First-principles data

formula	space group	theory	result
BiGa4As3	P-43m	r2SCAN+rVV10	mean linear thermal expansion (1000 K) 7.5 ppm/K; mean linear thermal expansion (1300 K) 7.5 ppm/K
Ti2MgO4	I4_1/a	r2SCAN+U	mean linear thermal expansion (100 K) 0.6 ppm/K; mean linear thermal expansion (200 K) 3.5 ppm/K; mean linear thermal expansion (300 K) 5.3 ppm/K; mean linear thermal expansion (400 K) 6.2 ppm/K; mean linear thermal expansion (500 K) 6.7 ppm/K; mean linear thermal expansion (700 K) 7.2 ppm/K